formula & symmetry & case & functional & remark & result & expt. \\
\hline
sodium hexafluoroplatinate & P42/mnm, tetragonal & - & r2SCAN shifted to the HSE06 gap & - & refractive index at 589 nm (across c) 1.53; refractive index at 589 nm (along c) 1.57 & Na2PtF6 (P321): refractive index 1.448 (single crystal, least principal value) \\
Sr1 Y5 & Cm, monoclinic & - & r2SCAN & - & plasma frequency 1.60 eV; rms Fermi velocity 1.81 ×10⁵ m/s; resistivity times mean free path 38.7 ×10⁻¹⁶ Ω m²; lowest plasma frequency 0.81 eV; highest plasma frequency 2.22 eV; resistivity times mean free path along best axis 21.5 ×10⁻¹⁶ Ω m² & - \\
Ba2Sb2O5 & P21/c & - & r2SCAN & - & bulk over shear modulus 1.81; longitudinal sound speed 3.74 km/s; transverse sound speed 2.11 km/s; mean sound speed 2.35 km/s; Debye temperature 267 K; minimum lattice thermal conductivity 0.64 W/(m K) & - \\
Ca4Hf4O11 & Pm & (010) surface, ending in half a plane of Ca2O over 2 O & r2SCAN & - & filled surface states above valence top 0.22 eV; empty surface states below conduction bottom 0.44 eV; tensile surface stress averaged over directions 1.1 N/m & - \\
F6 In1 Mg1 Tl1 Zn1 & F-43m, cubic & - & r2SCAN & - & energy of mixing from MgTl2ZnF6 and MgIn2ZnF6 in the Fm-3m structure -0.174 meV/atom & - \\
orthorhombic PtGeSe (010) on cubic SrO (100) & - & - & r2SCAN+rVV10 & - & work of separation 0.43 J/m²; shortest distance across 3.34 Å; interface dipole 1.06 eV & - \\
Ca3 La1 O6 Rh1 & R-3c, rhombohedral & hole carriers & r2SCAN with spin–orbit coupling & - & Seebeck coefficient at 600 K (doping 1e+18 per cm³) 776 μV/K; Seebeck coefficient at 600 K (doping 1e+19 per cm³) 578 μV/K; Seebeck coefficient at 600 K (doping 1e+20 per cm³) 379 μV/K; Seebeck coefficient at 600 K (doping 1e+21 per cm³) 181 μV/K & - \\
HfNb2Mo & P4/mmm & +4.5% shear strain between [001] and [100] & HSE06 & - & calculated band gap 0.00 eV & - \\
HfRh3Al2 & P4/mmm & - & r2SCAN & - & quadrupole coupling size (Al) 1.04 MHz; highest NQR line (Al) 0.313 MHz & - \\
LaScO3–La0.5Bi0.5GaO3 heterointerface grown on KNbO3(001) & - & - & a dielectric-dependent hybrid with spin–orbit coupling & this method failed a lab check: barrier for electrons & electron barrier from the first layer into the second -1.462 eV & - \\
Cs2 Li2 Pa1 Te4 & C2/m, monoclinic & - & r2SCAN+rVV10 & - & field gradient Vzz (Cs) -4.49 ×10²¹ V/m²; field gradient's asymmetry (Cs) 0.07; quadrupole coupling size (Cs) 0.372 MHz; highest NQR line (Cs) 0.080 MHz; field gradient Vzz (Li) -0.035 ×10²¹ V/m²; field gradient's asymmetry (Li) 0.54 & - \\
Cu3 K1 Re6 S8 Te3 & R3c, rhombohedral & - & r2SCAN & - & volume 22.4 Å³ per atom & - \\
Al2 Pd1 & Fm-3m, cubic & - & PBEsol & - & bulk modulus 121 GPa & - \\
Ga4 Pd3 Si1 Sr2 & P-4m2, tetragonal & - & r2SCAN & - & states at the Fermi level per eV per atom of its element (Sr 4d) 0.47; states at the Fermi level per eV per atom of its element (Pd 4d) 0.24; states at the Fermi level per eV per atom of its element (Ga 4s) 0.062; states at the Fermi level per eV per atom of its element (Ga 4p) 0.53; states at the Fermi level per eV per atom of its element (Si 3p) 0.22 & - \\
Al1 V1 W2 & Ama2, orthorhombic & - & r2SCAN & - & elastic constant (C44) 165 GPa; elastic constant (C55) 102 GPa; elastic constant (C66) 106 GPa & - \\
B2 Ir3 Th1 & P6/mmm, hexagonal & - & r2SCAN & - & rms displacement along one axis at 298 K (Th) 0.071 Å; rms displacement along one axis at 298 K (Ir) 0.073 Å; rms displacement along one axis at 298 K (B) 0.084 Å & - \\